First-principles data

Within HSE06 + SOC, electron carriers in ZnWN₂ in P6₃mc, #186 is found to have a (S²σ/τ)_max at T = 300 K of 16 ×10¹⁰ W/(m K² s), a (S²σ/τ)_max at T = 600 K of 49 ×10¹⁰ W/(m K² s) and a (S²σ/τ)_max at T = 900 K of 87 ×10¹⁰ W/(m K² s).

Within r²SCAN + SOC, electron carriers in C₈H₆CdClN₃O₃S in P2₁, #4 (remark: The electrons are so heavy that they may hop rather than move in bands, which the calculation assumes) is found to have a (S²σ/τ)_max at T = 300 K of 4.2 ×10¹⁰ W/(m K² s), a (S²σ/τ)_max at T = 600 K of 4.3 ×10¹⁰ W/(m K² s) and a (S²σ/τ)_max at T = 900 K of 3.6 ×10¹⁰ W/(m K² s).

Electron carriers in CaP (calcium monophosphide) in P-62m, #189 was studied in HSE06 + SOC, where its maximum power factor per unit relaxation time (PF/τ) for Seebeck magnitudes ≥ 100 μV/K at 300 K equals 15 ×10¹⁰ W/(m K² s).

Valence-band holes in perovskite strontium metagermanate was studied in r²SCAN + SOC (remark: The undoped crystal's own electrons and holes change the coefficient by 10 μV/K or more up to 10¹⁹ per cm³ at 900 K, and the second set's often at heavier doping and lower temperature too. Those values hang on the gap, and on giving electrons and holes the same relaxation time. r2SCAN usually makes a gap too narrow. HSE06 gives these bands a gap of 2.01 eV), where its (S²σ/τ)_max at T = 300 K equals 30 ×10¹⁰ W/(m K² s), its (S²σ/τ)_max at T = 600 K equals 64 ×10¹⁰ W/(m K² s) and its (S²σ/τ)_max at T = 900 K equals 87 ×10¹⁰ W/(m K² s).

Electron carriers in vacancy-ordered double perovskite cesium hexachloroplatinate(IV) in Fm-3m, #225 was studied in r²SCAN + SOC, where its (S²σ/τ)_max at T = 300 K equals 11 ×10¹⁰ W/(m K² s), its (S²σ/τ)_max at T = 600 K equals 23 ×10¹⁰ W/(m K² s) and its (S²σ/τ)_max at T = 900 K equals 30 ×10¹⁰ W/(m K² s).

Within r²SCAN + SOC, valence-band holes in tetragonal yttrium oxide fluoride is found to have a (S²σ/τ)_max at T = 300 K of 51 ×10¹⁰ W/(m K² s), a (S²σ/τ)_max at T = 600 K of 85 ×10¹⁰ W/(m K² s) and a (S²σ/τ)_max at T = 900 K of 99 ×10¹⁰ W/(m K² s).

Within r²SCAN + SOC, electrons in half-Heusler LuNiBi in F-43m (remark: The undoped crystal's own electrons and holes change the coefficient by 10 μV/K or more up to 10¹⁹ per cm³ at 300 K, up to 10²⁰ at 600 K and up to 10²⁰ at 900 K, and the second set's often at heavier doping and lower temperature too. Those values hang on the gap, and on giving electrons and holes the same relaxation time. HSE06 gives these bands a gap of 0.09 eV) is found to have a (S²σ/τ)_max at T = 300 K of 23 ×10¹⁰ W/(m K² s), a (S²σ/τ)_max at T = 600 K of 56 ×10¹⁰ W/(m K² s) and a (S²σ/τ)_max at T = 900 K of 94 ×10¹⁰ W/(m K² s).

Within r²SCAN + SOC, electrons in WO3 in Pbcm is found to have a (S²σ/τ)_max at T = 300 K of 13 ×10¹⁰ W/(m K² s), a (S²σ/τ)_max at T = 600 K of 28 ×10¹⁰ W/(m K² s) and a (S²σ/τ)_max at T = 900 K of 41 ×10¹⁰ W/(m K² s).

Within HSE06 + SOC, valence-band holes in MgZr₄O₉ in C2/m, #12 (remark: The holes are so heavy that they may hop rather than move in bands, which the calculation assumes) is found to have a (S²σ/τ)_max at T = 300 K of 1.6 ×10¹⁰ W/(m K² s) and a (S²σ/τ)_max at T = 600 K of 2.0 ×10¹⁰ W/(m K² s).

Within r²SCAN + SOC, valence-band holes in kyanite (Al₂SiO₅) is found to have a (S²σ/τ)_max at T = 300 K of 12 ×10¹⁰ W/(m K² s), a (S²σ/τ)_max at T = 600 K of 19 ×10¹⁰ W/(m K² s) and a (S²σ/τ)_max at T = 900 K of 22 ×10¹⁰ W/(m K² s).

Within r²SCAN + SOC, holes in SrVAsO6 in P-31c (remark: The holes are so heavy that they may hop rather than move in bands, which the calculation assumes) is found to have a (S²σ/τ)_max at T = 300 K of 18 ×10¹⁰ W/(m K² s), a (S²σ/τ)_max at T = 600 K of 22 ×10¹⁰ W/(m K² s) and a (S²σ/τ)_max at T = 900 K of 23 ×10¹⁰ W/(m K² s).

Within r²SCAN + SOC, electron carriers in TlH₂PO₄ (thallous dihydrogen phosphate) in P2₁/c, #14 is found to have a (S²σ/τ)_max at T = 300 K of 8.8 ×10¹⁰ W/(m K² s), a (S²σ/τ)_max at T = 600 K of 17 ×10¹⁰ W/(m K² s) and a (S²σ/τ)_max at T = 900 K of 26 ×10¹⁰ W/(m K² s).

Within HSE06 + SOC, valence-band holes in LaBi₅O₉ in Cm, #8 is found to have a (S²σ/τ)_max at T = 300 K of 10 ×10¹⁰ W/(m K² s), a (S²σ/τ)_max at T = 600 K of 12 ×10¹⁰ W/(m K² s) and a (S²σ/τ)_max at T = 900 K of 12 ×10¹⁰ W/(m K² s).

Within HSE06 + SOC, electron carriers in BaSr₂(PO₄)₂ in R-3m, #166 is found to have a (S²σ/τ)_max at T = 300 K of 11 ×10¹⁰ W/(m K² s), a (S²σ/τ)_max at T = 600 K of 29 ×10¹⁰ W/(m K² s) and a (S²σ/τ)_max at T = 900 K of 49 ×10¹⁰ W/(m K² s).

Electrons in PbZrO3 in Pba2 was studied in r²SCAN + SOC, where its (S²σ/τ)_max at T = 300 K equals 8.0 ×10¹⁰ W/(m K² s), its (S²σ/τ)_max at T = 600 K equals 21 ×10¹⁰ W/(m K² s) and its (S²σ/τ)_max at T = 900 K equals 34 ×10¹⁰ W/(m K² s).

Within r²SCAN + SOC, valence-band holes in Cs₂Li₂TiO₄ in P-1, #2 (remark: The holes are so heavy that they may hop rather than move in bands, which the calculation assumes) is found to have a (S²σ/τ)_max at T = 300 K of 7.3 ×10¹⁰ W/(m K² s), a (S²σ/τ)_max at T = 600 K of 9.0 ×10¹⁰ W/(m K² s) and a (S²σ/τ)_max at T = 900 K of 9.7 ×10¹⁰ W/(m K² s).

Within r²SCAN + SOC, holes in BaBiAlS4 in P21/m is found to have a (S²σ/τ)_max at T = 300 K of 13 ×10¹⁰ W/(m K² s), a (S²σ/τ)_max at T = 600 K of 21 ×10¹⁰ W/(m K² s) and a (S²σ/τ)_max at T = 900 K of 29 ×10¹⁰ W/(m K² s).

Electron carriers in CuInTeS in Cc, #9 was studied in r²SCAN + SOC (remark: The undoped crystal's own electrons and holes change the coefficient by 10 μV/K or more up to 10¹⁸ per cm³ at 600 K and up to 10¹⁸ at 900 K, and the second set's often at heavier doping and lower temperature too. Those values hang on the gap, and on giving electrons and holes the same relaxation time. r2SCAN usually makes a gap too narrow. HSE06 gives these bands a gap of 1.00 eV), where its (S²σ/τ)_max at T = 300 K equals 1.6 ×10¹⁰ W/(m K² s), its (S²σ/τ)_max at T = 600 K equals 6.4 ×10¹⁰ W/(m K² s) and its (S²σ/τ)_max at T = 900 K equals 16 ×10¹⁰ W/(m K² s).

Within HSE06 + SOC, electron carriers in SrSnGeO₅ in C2/c, #15 is found to have a (S²σ/τ)_max at T = 300 K of 2.4 ×10¹⁰ W/(m K² s), a (S²σ/τ)_max at T = 600 K of 6.8 ×10¹⁰ W/(m K² s) and a (S²σ/τ)_max at T = 900 K of 12 ×10¹⁰ W/(m K² s).

Within r²SCAN + SOC, valence-band holes in Ba₃SrO₄ in Cmmm, #65 is found to have a maximum power factor per unit relaxation time (PF/τ) for Seebeck magnitudes ≥ 100 μV/K at 300 K of 14 ×10¹⁰ W/(m K² s).

Electron carriers in Sn₂As₂Te₅ in P-3m1, #164 was studied in r²SCAN + SOC (remark: The undoped crystal's own electrons and holes change the coefficient by 10 μV/K or more up to 10¹⁹ per cm³ at 300 K, up to 10²⁰ at 600 K and up to 10²⁰ at 900 K, and the second set's often at heavier doping and lower temperature too. Those values, of which some even have their sign reversed, hang on the gap, and on giving electrons and holes the same relaxation time. r2SCAN usually makes a gap too narrow), where its maximum power factor per unit relaxation time (PF/τ) for Seebeck magnitudes ≥ 100 μV/K at 300 K equals 10 ×10¹⁰ W/(m K² s).

Within r²SCAN + SOC, electrons in La2Ti2O7 in P21 is found to have a maximum power factor per unit relaxation time (PF/τ) for Seebeck magnitudes ≥ 100 μV/K at 300 K of 4.9 ×10¹⁰ W/(m K² s).

Electrons in Sr2ZnN2 in I4/mmm was studied in r²SCAN + SOC (remark: The undoped crystal's own electrons and holes change the coefficient by 10 μV/K or more up to 10¹⁸ per cm³ at 900 K, and the second set's often at heavier doping and lower temperature too. Those values hang on the gap, and on giving electrons and holes the same relaxation time. r2SCAN usually makes a gap too narrow. HSE06 gives these bands a gap of 1.64 eV), where its maximum power factor per unit relaxation time (PF/τ) for Seebeck magnitudes ≥ 100 μV/K at 300 K equals 16 ×10¹⁰ W/(m K² s).

Within r²SCAN + SOC, valence-band holes in scheelite lutetium orthoniobate in I4₁/a, #88 is found to have a (S²σ/τ)_max at T = 300 K of 20 ×10¹⁰ W/(m K² s), a (S²σ/τ)_max at T = 600 K of 32 ×10¹⁰ W/(m K² s) and a (S²σ/τ)_max at T = 900 K of 32 ×10¹⁰ W/(m K² s).

Within HSE06 + SOC, electron carriers in CaFe2O4-type strontium scandate is found to have a (S²σ/τ)_max at T = 300 K of 4.4 ×10¹⁰ W/(m K² s), a (S²σ/τ)_max at T = 600 K of 12 ×10¹⁰ W/(m K² s) and a (S²σ/τ)_max at T = 900 K of 21 ×10¹⁰ W/(m K² s).

Within r²SCAN + SOC, electron carriers in Ba₂SmSbO₆ in Fm-3m, #225 is found to have a (S²σ/τ)_max at T = 300 K of 9.4 ×10¹⁰ W/(m K² s), a (S²σ/τ)_max at T = 600 K of 33 ×10¹⁰ W/(m K² s) and a (S²σ/τ)_max at T = 900 K of 61 ×10¹⁰ W/(m K² s).

Valence-band holes in Ba₂SrCa₃Te₆ in C2/m, #12 was studied in HSE06 + SOC, where its (S²σ/τ)_max at T = 300 K equals 5.1 ×10¹⁰ W/(m K² s), its (S²σ/τ)_max at T = 600 K equals 14 ×10¹⁰ W/(m K² s) and its (S²σ/τ)_max at T = 900 K equals 24 ×10¹⁰ W/(m K² s).

Electron carriers in NaCl-type lutetium(III) nitride was studied in r²SCAN + SOC (remark: The undoped crystal's own electrons and holes change the coefficient by 10 μV/K or more up to 10¹⁸ per cm³ at 300 K, up to 10¹⁹ at 600 K and up to 10²⁰ at 900 K, and the second set's often at heavier doping and lower temperature too. Those values hang on the gap, and on giving electrons and holes the same relaxation time. r2SCAN usually makes a gap too narrow), where its (S²σ/τ)_max at T = 300 K equals 8.5 ×10¹⁰ W/(m K² s), its (S²σ/τ)_max at T = 600 K equals 22 ×10¹⁰ W/(m K² s) and its (S²σ/τ)_max at T = 900 K equals 39 ×10¹⁰ W/(m K² s).

Electron carriers in Cs₂PdH₄ in P4₂/mnm, #136 was studied in r²SCAN + SOC, where its (S²σ/τ)_max at T = 300 K equals 8.9 ×10¹⁰ W/(m K² s), its (S²σ/τ)_max at T = 600 K equals 24 ×10¹⁰ W/(m K² s) and its (S²σ/τ)_max at T = 900 K equals 36 ×10¹⁰ W/(m K² s).

Valence-band holes in LaAuTeS in R-3m, #166 was studied in r²SCAN + SOC (remark: The undoped crystal's own electrons and holes change the coefficient by 10 μV/K or more up to 10¹⁹ per cm³ at 300 K, up to 10²⁰ at 600 K and up to 10²⁰ at 900 K, and the second set's often at heavier doping and lower temperature too. Those values, of which some even have their sign reversed, hang on the gap, and on giving electrons and holes the same relaxation time. r2SCAN can close a real gap), where its maximum power factor per unit relaxation time (PF/τ) for Seebeck magnitudes ≥ 100 μV/K at 600 K equals 10 ×10¹⁰ W/(m K² s) and its maximum power factor per unit relaxation time (PF/τ) for Seebeck magnitudes ≥ 100 μV/K at 900 K equals 25 ×10¹⁰ W/(m K² s).

Holes in Cu2MoTe4 in I-42m was studied in HSE06 + SOC, where its maximum power factor per unit relaxation time (PF/τ) for Seebeck magnitudes ≥ 100 μV/K at 600 K equals 16 ×10¹⁰ W/(m K² s).

Valence-band holes in Ca₆TiO₈ in Fm-3m, #225 was studied in r²SCAN + SOC, where its (S²σ/τ)_max at T = 300 K equals 21 ×10¹⁰ W/(m K² s), its (S²σ/τ)_max at T = 600 K equals 34 ×10¹⁰ W/(m K² s) and its (S²σ/τ)_max at T = 900 K equals 36 ×10¹⁰ W/(m K² s).